DFT results

## Rb2SrBeH6 (rubidium strontium beryllium hydride) (P21/m, monoclinic)
r²SCAN results
crystallographic density Dx: 2.67 g cm⁻³
ΔE vs. competing phases: 77 meV atom⁻¹
cohesive energy per atom: 2.49 eV per atom

## BaTeSe3 (P21/m, monoclinic)
r2SCAN+rVV10 results
crystallographic density Dx: 5.29 g cm⁻³

## Ca2YbRuO6 (calcium ytterbium ruthenium oxide) (P21/c, monoclinic)
r²SCAN results
crystallographic density Dx: 6.00 g cm⁻³

## CaY2Te4 (calcium yttrium telluride) (C2/m, monoclinic)
r2SCAN+rVV10 results
crystallographic density Dx: 5.02 g cm⁻³
ΔE vs. competing phases: 3 meV atom⁻¹
cohesive energy per atom: 4.74 eV per atom

## Ba8Ti3Nb4O24 (barium titanium niobium oxide) (P3m1, trigonal)
r²SCAN results
crystallographic density Dx: 6.03 g cm⁻³

## Cd4Te2SeS (I-42m, tetragonal)
r2SCAN+rVV10 results
crystallographic density Dx: 5.56 g cm⁻³
ΔE vs. competing phases: 26 meV atom⁻¹
cohesive energy per atom: 2.61 eV per atom

## NiIr4Ga3 intermetallic (I4/mmm, tetragonal)
r²SCAN results
crystallographic density Dx: 15.9 g cm⁻³

## MgMnAs (magnesium manganese arsenide) (P4/nmm, tetragonal)
r²SCAN results
crystallographic density Dx: 4.93 g cm⁻³

## GaSnSbO6 (P42nm, tetragonal)
LDA results
crystallographic density Dx: 6.83 g cm⁻³

## a-B28C6Co66
r²SCAN results
remark: a learned potential made the glass
mass density ρm: 7.91 g cm⁻³

## CaFe4Si2 (calcium iron silicide) (P42/mnm, tetragonal), nonmagnetic calculation
r²SCAN results
crystallographic density Dx: 5.85 g cm⁻³
cohesive energy per atom: 4.18 eV per atom
DOS at the Fermi level: 1.571 per eV per atom

## two-layer pseudowollastonite (monocalcium silicate)
r²SCAN results
crystallographic density Dx: 2.92 g cm⁻³
ΔE vs. competing phases: 17 meV atom⁻¹
cohesive energy per atom: 6.31 eV per atom
measured: density 2.9 g/cm³ (pseudowollastonite)

## ZrNiCu2 intermetallic (Pmmn, orthorhombic)
r²SCAN results
crystallographic density Dx: 8.39 g cm⁻³
ΔE vs. competing phases: 44 meV atom⁻¹
cohesive energy per atom: 4.77 eV per atom
DOS at the Fermi level: 0.53 per eV per atom

## Ti4Sn14IrSbO40 (P-1, triclinic)
r2SCANh results
crystallographic density Dx: 6.71 g cm⁻³

## YWC2 (yttrium tungsten carbide) (Pnma, orthorhombic)
r²SCAN results
crystallographic density Dx: 9.46 g cm⁻³
ΔE vs. competing phases: 6 meV atom⁻¹
cohesive energy per atom: 7.21 eV per atom
DOS at the Fermi level: 0.28 per eV per atom

## BeGaB (beryllium gallium boride) (F-43m, cubic)
r²SCAN results
crystallographic density Dx: 4.826 g cm⁻³
average nearest-neighbor distance: 2.155 Å
lattice parameter a: 4.976 Å
average distance from the Ga site to its 4 nearest neighbors: 2.155 Å